- alpha-Al2O3, (Cu_i–C_O) defect complex: HSE06 (remark: C_O–Cu_i(+7) may not be converged; C_O–Cu_i(+5) can rearrange into a lower defect; C_O–Cu_i(+5) may not be converged; the host may rearrange around C_O–Cu_i(+5); the host may rearrange around C_O–Cu_i(+7); a level of C_O–Cu_i may be missing) trap level E_t − E_v (7+/5+) 0.67 eV, trap depth E_c − E_t (7+/5+) 7.44 eV
- Al4CuPdY2 in Amm2, orthorhombic: r²SCAN+SOC cell volume per atom 19 Å^3/atom
- SnPt6Mn in P4/mmm, tetragonal: r2SCAN Re(ε) at 633 nm -2.1, ε_2 at 633 nm 32
- a-Al0.82Ta0.18O1.68: r²SCAN+rVV10 (remark: a learned potential made the glass) mass density (ρ) 4.552 g cm⁻³, elastic modulus 147.941 GPa, average coordination number of the cations 4.832, bond length averaged over all bonds 1.848 Å, formation energy E_f -3.166 eV per atom
- AgInSe2 (110) covered by AlSb (110), lattice match 2: HSE06 (remark: not checked against measurements) band offset VBM(AlSb) − VBM(AgInSe2) 0.93 eV, band offset CBM(AlSb) − CBM(AgInSe2) 1.60 eV
- ZnMg3O4 in Cmmm, orthorhombic, Va_O center, Wyckoff site 4h, x = 0.25, y = 0, z = 0.5: r²SCAN with HSE06 band edges (remark: further charges may be stable) E_ZPL (hole capture, initial charge +1) 2.70 eV, relaxation energy E_rel (hole capture, initial charge +1) 1.04 eV, ⟨ħω⟩ (h⁺ capture, initial q = +1) 57 meV, lower bound on the Huang–Rhys factor S for hole capture in charge state +1 18.3, classical hole capture barrier (q = +1) 0.66 eV, peak photon energy emitted if hole capture by the +1 charge state is radiative 1.65 eV
- LaIrAl in Pnma: r2SCAN orbital-resolved DOS at E_F for La 5d (eV⁻¹ per La atom) 0.68, orbital-resolved DOS at E_F for La 4f (eV⁻¹ per La atom) 0.077, orbital-resolved DOS at E_F for Ir 5d (eV⁻¹ per Ir atom) 0.32, orbital-resolved DOS at E_F for Al 3p (eV⁻¹ per Al atom) 0.45
- AlGaRb2O4 in I-4, tetragonal: WC computed lowest direct bandgap 3.563 eV
- Ga2Ca3P4 in Pnnm, orthorhombic: r2SCAN mean longitudinal optical phonon energy 37 meV
- InMn8Zr3 in P3m1, trigonal: r2SCAN indium 5p occupation number per atom 2.9, indium 5p band centre (filled states only, Fermi level at zero) -2.98 eV
- Sr2NF in Fd-3m, cubic, absolute temperature 300 K: r2SCAN frequency ω at which the normalized cumulative κ_L of 100 nm grains reaches 50% 63 cm-1, frequency ω at which the normalized cumulative κ_L of 100 nm grains reaches 90% 204 cm-1
- InY2P in R-3m, rhombohedral: r²SCAN+rVV10 interband contribution to ε_2 at 0.5 eV 10, interband contribution to ε_2 at 0.75 eV 11, interband contribution to ε_2 at 1 eV 14, interband contribution to ε_2 at 1.25 eV 15, interband contribution to ε_2 at 1.5 eV 12, interband contribution to ε_2 at 2 eV 13
- Pd2CoZr6 in P-62m, hexagonal: r2SCAN compression modulus 121 GPa
- Ga4CaSr2 in Immm, orthorhombic: r2SCAN stiffness coefficient c11 87.8 GPa, stiffness coefficient c12 24.3 GPa, stiffness coefficient c13 23.2 GPa, stiffness coefficient c22 49.8 GPa, stiffness coefficient c23 26.0 GPa, stiffness coefficient c33 56.6 GPa
- Zn3Pd2Mg in P6/mmm, hexagonal: HSE06 (remark: without LO-TO splitting) ω_max(Γ) 278 cm-1
- Be2NdLiH8 in P-3, trigonal: r2SCAN energy spacing of the two uppermost valence bands 0.00 eV
- Bi4HgSe7 in C2/m: r²SCAN+rVV10 calculated density 7.72 g cm⁻³, energy relative to competing phases 17 meV per atom, crystal binding energy relative to isolated atoms 2.88 eV per atom
- Ga3YSr in Cmcm, orthorhombic: r2SCAN Re(ε) at 633 nm -0.03, ε_2 at 633 nm 16
- Sr2Zn2Ga in C2/c: r2SCAN calculated density 4.85 g cm⁻³
- CdLi2SiO4 in Pnma, orthorhombic, absolute temperature 600 K: r2SCAN phonon thermal conductivity along the a axis 2.2 W/(m·K), lattice thermal conductivity along [010] 4.0 W/(m·K), lattice thermal conductivity along the c axis 2.9 W/(m·K)
- MnF3·3H2O in P21/c, monoclinic: r²SCAN+U+rVV10 ⟨q_Bader⟩(Mn) 2.03 e, ⟨q_Bader⟩(O) -1.27 e, ⟨q_Bader⟩(H) 0.66 e, ⟨q_Bader⟩(F) -0.73 e
- TiIr/Si (110) interface: r²SCAN with HSE06 band edges (remark: this method failed its lab check) electron injection barrier 0.42 eV, hole injection barrier 0.70 eV
- Na2CrMoO4 in P2/m: r²SCAN+U formation enthalpy -2.1 eV per atom
- AlPt4Y2Si3 in P-4m2, tetragonal: r2SCAN (remark: metallic, and in good metals electrons carry most of the heat) B/G ratio 3.94, longitudinal speed of sound 4.59 km/s, transverse speed of sound 2.00 km/s, average speed of sound 2.26 km/s, Debye temperature 260 K, κ_L,min 0.71 W/(m·K)